Calculated properties

[r²SCAN] ordered SrPt2Ga1.5Al0.5 (P-4m2): stiffness coefficient c11 = 118 GPa, stiffness coefficient c12 = 66.9 GPa, stiffness coefficient c13 = 103 GPa, stiffness coefficient c33 = 139 GPa, stiffness coefficient c44 = 46.9 GPa, stiffness coefficient c66 = 1.0 GPa
[r2SCAN+rVV10] K3Al2As3 (P21/m): stiffness coefficient c11 = 43.5 GPa, stiffness coefficient c12 = 11.9 GPa, stiffness coefficient c13 = 15.3 GPa, stiffness coefficient c22 = 42.0 GPa, stiffness coefficient c23 = 5.8 GPa, stiffness coefficient c33 = 58.1 GPa
[r2SCAN+U] Ca2TaMoO6 (P21/m): stiffness coefficient c11 = 261 GPa, stiffness coefficient c12 = 91.3 GPa, stiffness coefficient c13 = 147 GPa, stiffness coefficient c22 = 318 GPa, stiffness coefficient c23 = 97.9 GPa, stiffness coefficient c33 = 295 GPa
[r²SCAN] Cu2AlSeS2 (Cc): stiffness coefficient c44 = 21.5 GPa, stiffness coefficient c55 = 25.9 GPa, stiffness coefficient c66 = 33.7 GPa, stiffness coefficient c15 = 10.5 GPa, stiffness coefficient c25 = -12.2 GPa, stiffness coefficient c35 = -1.6 GPa
[r2SCAN+U] Zn4MnO5 (P3m1): stiffness coefficient c11 = 194 GPa, stiffness coefficient c12 = 117 GPa, stiffness coefficient c13 = 110 GPa, stiffness coefficient c33 = 216 GPa, stiffness coefficient c44 = 32.4 GPa, stiffness coefficient c14 = -0.9 GPa
[r²SCAN] Ta6CrAl (Pm-3): stiffness coefficient c11 = 338 GPa, stiffness coefficient c12 = 110 GPa, stiffness coefficient c44 = 79.7 GPa
[r2SCAN+rVV10] Mg2In4Bi3 (P-1): stiffness coefficient c45 = -1.7 GPa, stiffness coefficient c46 = 2.2 GPa, stiffness coefficient c56 = 0.4 GPa
[r²SCAN] monoclinic ZnAs2: stiffness coefficient c44 = 24.3 GPa, stiffness coefficient c55 = 40.2 GPa, stiffness coefficient c66 = 42.2 GPa, stiffness coefficient c15 = -4.7 GPa, stiffness coefficient c25 = 5.5 GPa, stiffness coefficient c35 = 0.9 GPa